First-principles data

At the r2SCAN meta-GGA level, ordered W0.5Mo0.5Ni (#6) shows a Bader partial charge averaged over W sites of 0.38 e, a Bader partial charge averaged over Mo sites of 0.44 e and a Bader partial charge averaged over Ni sites of -0.41 e. At the r2SCAN meta-GGA level, Ag5 F8 Na3 (#166) shows a Bader partial charge averaged over Na sites of 0.90 e, a Bader partial charge averaged over Ag sites of 0.73 e and a Bader partial charge averaged over F sites of -0.79 e. At the r2SCAN meta-GGA level, Al4 Co2 Hf1 Sc1 (#38) shows a Bader partial charge averaged over Sc sites of 1.53 e, a Bader partial charge averaged over Hf sites of 1.41 e, a Bader partial charge averaged over Co sites of -3.51 e and a Bader partial charge averaged over Al sites of 1.02 e. According to r2SCAN meta-GGA, Cs1 F6 K1 Pb1 (#149) has a Bader partial charge averaged over Cs sites of 0.95 e, a Bader partial charge averaged over K sites of 0.91 e, a Bader partial charge averaged over Pb sites of 2.49 e and a Bader partial charge averaged over F sites of -0.72 e. At the r²SCAN+rVV10 level, C4H10N8NiS2 (C2/c) shows a Bader partial charge averaged over Ni sites of 1.00 e, a Bader partial charge averaged over C sites of 1.37 e, a Bader partial charge averaged over N sites of -1.29 e, a Bader partial charge averaged over H sites of 0.45 e and a Bader partial charge averaged over S sites of -0.31 e. According to r²SCAN+rVV10, Ac(SH)S (P21/c) has a Bader partial charge averaged over Ac sites of 2.10 e, a Bader partial charge averaged over H sites of -0.03 e and a Bader partial charge averaged over S sites of -1.04 e. At the r²SCAN+rVV10 level, Mg2CdBr6·12H2O (#148) shows a Bader partial charge averaged over Mg sites of 1.79 e, a Bader partial charge averaged over Cd sites of 1.10 e, a Bader partial charge averaged over O sites of -1.28 e, a Bader partial charge averaged over H sites of 0.61 e and a Bader partial charge averaged over Br sites of -0.67 e. At the r²SCAN+rVV10 level, C17H14ClNO5 (#2) shows a Bader partial charge averaged over C sites of 0.34 e, a Bader partial charge averaged over H sites of 0.12 e, a Bader partial charge averaged over O sites of -1.19 e, a Bader partial charge averaged over N sites of -1.34 e and a Bader partial charge averaged over Cl sites of -0.27 e. According to r2SCAN meta-GGA, Mo2 Ru1 Se4 (#2) has a Bader partial charge averaged over Ru sites of 0.21 e, a Bader partial charge averaged over Mo sites of 1.01 e and a Bader partial charge averaged over Se sites of -0.56 e. At the r2SCAN meta-GGA level, Au1 B1 Ca1 Pt3 (#191) shows a Bader partial charge averaged over Ca sites of 1.50 e, a Bader partial charge averaged over Pt sites of -0.50 e, a Bader partial charge averaged over Au sites of -0.38 e and a Bader partial charge averaged over B sites of 0.39 e. According to r²SCAN+rVV10, Ba6 Br2 S3 Se1 (#12) has a Bader partial charge averaged over Ba sites of 1.33 e, a Bader partial charge averaged over Se sites of -1.53 e, a Bader partial charge averaged over S sites of -1.55 e and a Bader partial charge averaged over Br sites of -0.91 e. According to r²SCAN+U, tricobalt tellurate (#15) has a Bader partial charge averaged over Co sites of 1.41 e, a Bader partial charge averaged over Te sites of 3.40 e and a Bader partial charge averaged over O sites of -1.27 e. At the r²SCAN+U level, Cu3 O6 Sr2 Y1 (#123) shows a Bader partial charge averaged over Sr sites of 1.60 e, a Bader partial charge averaged over Y sites of 2.23 e, a Bader partial charge averaged over Cu sites of 0.86 e and a Bader partial charge averaged over O sites of -1.33 e. According to r²SCAN+rVV10, NaBaTaSe4 (P21/m) has a Bader partial charge averaged over Na sites of 0.88 e, a Bader partial charge averaged over Ba sites of 1.49 e, a Bader partial charge averaged over Ta sites of 1.81 e and a Bader partial charge averaged over Se sites of -1.05 e. According to r2SCAN meta-GGA, Hf1 Ni10 Sc1 (#47) has a Bader partial charge averaged over Sc sites of 1.67 e, a Bader partial charge averaged over Hf sites of 1.81 e and a Bader partial charge averaged over Ni sites of -0.35 e. According to r2SCAN meta-GGA, La3CO2 (P-3m1) has a Bader partial charge averaged over La sites of 1.65 e, a Bader partial charge averaged over C sites of -2.04 e and a Bader partial charge averaged over O sites of -1.45 e. According to r2SCAN meta-GGA, Ge3 S12 Y4 (#161) has a Bader partial charge averaged over Y sites of 2.07 e, a Bader partial charge averaged over Ge sites of 1.44 e and a Bader partial charge averaged over S sites of -1.05 e. At the r2SCAN meta-GGA level, Ag1 C1 N3 O2 (#57) shows a Bader partial charge averaged over Ag sites of 0.69 e, a Bader partial charge averaged over C sites of 1.77 e, a Bader partial charge averaged over O sites of -0.50 e and a Bader partial charge averaged over N sites of -0.49 e. According to r2SCAN meta-GGA, Ag2 Al3 Zn2 (#12) has a Bader partial charge averaged over Ag sites of -0.52 e, a Bader partial charge averaged over Zn sites of -0.21 e and a Bader partial charge averaged over Al sites of 0.49 e. According to r2SCAN meta-GGA, Sr2PtCu3As4 (P-4m2) has a Bader partial charge averaged over Sr sites of 1.42 e, a Bader partial charge averaged over Pt sites of -0.72 e, a Bader partial charge averaged over Cu sites of 0.08 e and a Bader partial charge averaged over As sites of -0.59 e. At the r²SCAN+rVV10 level, Au1 Cs1 Se3 Si1 (#12) shows a Bader partial charge averaged over Cs sites of 0.83 e, a Bader partial charge averaged over Au sites of -0.09 e, a Bader partial charge averaged over Si sites of 2.22 e and a Bader partial charge averaged over Se sites of -0.98 e. According to r2SCAN meta-GGA, Ga1 Si1 Y1 (#74) has a Bader partial charge averaged over Y sites of 1.62 e, a Bader partial charge averaged over Ga sites of -0.71 e and a Bader partial charge averaged over Si sites of -0.91 e. According to r²SCAN+rVV10, Bi2 Se1 Sn1 (#11) has a Bader partial charge averaged over Sn sites of 0.84 e, a Bader partial charge averaged over Bi sites of 0.03 e and a Bader partial charge averaged over Se sites of -0.89 e. At the r2SCAN meta-GGA level, RuIr6Zn (P4/mmm) shows a Bader partial charge averaged over Ru sites of 0.45 e, a Bader partial charge averaged over Ir sites of -0.19 e and a Bader partial charge averaged over Zn sites of 0.71 e.